First-principles data

According to r2SCAN+rVV10, KCaCdBr5 (space group C2/c) has a formation energy per atom of -1.71 eV per atom.
At the SevenNet-l3i5 (machine-learned potential) level, ScCu5S (space group P4/mmm) shows a formation energy per atom of -0.07 eV per atom.
At the BEEF-vdW level, SrIn2As2 (space group P6_3/mmc) shows a formation energy per atom of -0.62 eV per atom.
At the r2SCAN level, CaAuSb (space group P6_3mc) shows a formation energy per atom of -0.92 eV per atom.
At the MS2 level, Bi12SiO20 (space group I23) shows a formation energy per atom of -1.37 eV per atom.
At the r2SCAN+rVV10 level, laffittite (AgHgAsS3) shows a formation energy per atom of -0.20 eV per atom.
According to r2SCAN, AuAs2 (space group C2/c) has a formation energy per atom of -0.04 eV per atom.
According to r2SCAN, Mg3SnN (space group Pm-3m) has a formation energy per atom of -0.49 eV per atom.
At the r2SCAN level, Ba3In2Si4 (space group C2/m) shows a formation energy per atom of -0.42 eV per atom.
At the r2SCAN level, VCoSi (space group Pnma) shows a formation energy per atom of -0.55 eV per atom.
At the r2SCAN+rVV10 level, K2AgInCl6 (space group P2_1/c) shows a formation energy per atom of -1.68 eV per atom.
According to r2SCAN, K2SrP2O6 (space group C2/m) has a formation energy per atom of -2.63 eV per atom.